1. monoclinic Ba₂C₃ (C2/m, #12): r2SCAN+rVV10 heat of formation -0.15 eV per atom
2. Ta2V3W6 (C2/m): r²SCAN magnetization 0.051 T, spin polarization at the Fermi level -10 %